1. rhombohedral In1 Mn2 Pb1 Pd4 in No. 166: PBEsol+DMFT largest long-lived d-shell local moment in the paramagnetic state 4.020 Bohr magnetons, largest instantaneous d-shell magnetic moment 4.095 Bohr magnetons
2. hexagonal Cu2 Ni5 Ru1 in No. 187, pressurized to 2.5 GPa: PBEsol+DMFT largest long-lived d-shell local moment in the paramagnetic state 0.352 Bohr magnetons, largest instantaneous d-shell magnetic moment 1.543 Bohr magnetons, quasiparticle mass enhancement 1/Z 2.240